Calculated properties

tetragonal RePt8 (I4/mmm, no. 139) / r2SCAN / volume of the unit cell 273.5 Å³ / number of atoms in the cell 18
tetragonal TaPd6Bi (P4/mmm, no. 123) / PBEsol / volume of the unit cell (Z = 1) 127.7 Å³
LiIO3 (P63) / r²SCANh / volume of the unit cell 132.4 Å³ / number of formula units Z 2
cubic CaCu4Sn (F-43m, no. 216) / mBEEF / volume of the unit cell (24 atoms) 374.4 Å³
tetragonal CsIn4Br5 (I4/mmm, no. 139) / HSEsol / volume of the unit cell (Z = 2) 751.8 Å³ / volume per atom 37.59 Å³
A15 Mo3Si / PBEsol / volume of the unit cell (Z = 2) 114.9 Å³ / volume per atom 14.36 Å³
CuAu-I ordered InGaAs2 / PBEsol / volume of the unit cell 101.5 Å³ / number of atoms in the cell 4
NbIr3 (Pm-3m) / MACE-MPA-0 (machine-learned potential) / volume of the unit cell 60.81 Å³ / number of formula units Z 1